Calculated properties

[DFT-LDA] Cu2AgNi3O6 (space group C2/m): total magnetic moment per atom = 0.19 μB/atom